## Pd4BiAs2 in P42/mnm
r²SCAN results
volume of the unit cell (Z = 2): 249.6 Å³
volume per atom: 17.83 Å³

## ZrTi$_{2}$Ni$_{4}$P$_{4}$ in #6
r²SCAN results
volume of the unit cell: 150.2 Å³
number of atoms in the cell: 11

## PbCdSn$_{2}$Te$_{4}$ in #74
r²SCAN results
volume of the unit cell (Z = 4): 1021 Å³

## Cs$_{2}$InBr$_{3}$F$_{2}$ in #123
r²SCAN+rVV10 results
volume of the unit cell (Z = 1): 240.5 Å³

## HgCdSTe in R3m
Stillinger-Weber (force field) results
volume of the unit cell (hexagonal axes): 697.8 Å³
number of atoms in the cell: 24

## YSc$_{2}$In$_{3}$Te$_{4}$S$_{2}$ in #5
r²SCAN results
volume of the unit cell: 704.8 Å³
number of atoms in the cell: 24

## LuScFe$_{2}$O$_{6}$ in #1
PBE+U results
volume of the unit cell (Z = 3): 354.3 Å³
volume per atom: 11.81 Å³

## SrZnAl2S5 in P21
r²SCAN results
volume of the unit cell (Z = 2): 407.2 Å³

## GeAlSbSe in #156
rVV10 results
volume of the unit cell: 113.5 Å³
number of formula units Z: 1

## TaAl$_{15}$Sb$_{12}$As$_{4}$ in #160
r²SCAN+rVV10 results
volume of the unit cell (hexagonal axes): 2658 Å³
number of formula units Z: 3

## RbCuSe$_{4}$ in #19
r²SCAN results
volume of the unit cell (24 atoms): 670.1 Å³

## BaLaInTiO$_{6}$ in #146
r²SCAN results
volume of the unit cell (hexagonal axes): 404.1 Å³
number of atoms in the cell: 30

## matlockite-type BiOBr
r²SCAN+D4 results
volume of the unit cell (6 atoms): 127.1 Å³

## Cs$_{2}$UO$_{2}$Br$_{4}$ in #12
r²SCAN results
volume of the unit cell: 605.2 Å³
number of formula units Z: 2

## Mo$_{2}$As$_{3}$ in #12
r²SCAN results
volume of the unit cell (Z = 4): 348.5 Å³

## Rb2CrV4O13 in C2
PBE+U results
volume of the unit cell (Z = 2): 722.0 Å³
volume per atom: 18.05 Å³

## ZrRuNiSi$_{2}$ in #119
GGA-PBE results
volume of the unit cell (10 atoms): 147.0 Å³
volume per atom: 14.70 Å³

## Na$_{2}$Ti$_{4}$O$_{9}$ in #165
r²SCAN+rVV10 results
volume of the unit cell: 322.5 Å³
number of atoms in the cell: 30

## La$_{2}$AlI$_{2}$ in #164
r²SCAN results
volume of the unit cell: 195.3 Å³
number of formula units Z: 1
volume per atom: 39.06 Å³

## CaNb$_{2}$Ru$_{3}$ in #123
r²SCAN results
volume of the unit cell: 103.5 Å³
number of formula units Z: 1

## W$_{4}$AlNi in #166
GGA-PBEsol results
volume of the unit cell (hexagonal axes, 18 atoms): 301.5 Å³

## La$_{2}$InFeO$_{6}$ in #148
SevenNet-0+D3(BJ) (machine-learned potential) results
remark: not the ground state
volume of the unit cell (hexagonal axes): 397.3 Å³
number of atoms in the cell: 30

## Mg$_{2}$Al$_{3}$GaO$_{8}$ in #8
GGA-PBEsol results
volume of the unit cell: 271.1 Å³
number of atoms in the cell: 28
volume per atom: 9.681 Å³

## K$_{2}$CuF$_{4}$ in #14
CHGNet 0.3.0 (machine-learned potential) results
volume of the unit cell (14 atoms): 244.4 Å³